Calculated properties

formula & symmetry & theory & result \\
\hline
Sr3PbPo3Te & Pm-3m & r2SCAN+rVV10 & conventional cell volume 305.7 Å³; number of atoms in the cell 8; volume per atom 38.21 Å³ \\
Fe3Co4Sn & P4/mmm & DFT (r2SCAN) & conventional cell volume (8 atoms) 99.04 Å³ \\
cubic SrRuO$_{3}$ & - & DFT (PBE) & conventional cell volume (Z = 1) 62.44 Å³; volume per atom 12.49 Å³ \\
Ba2Ca2As2O & I4/mmm & DFT (r2SCAN) & conventional cell volume (Z = 2) 378.3 Å³ \\